InSnSBr (space group Pmn2$_1$) | optB86b-vdW | formation energy -0.60 eV per atom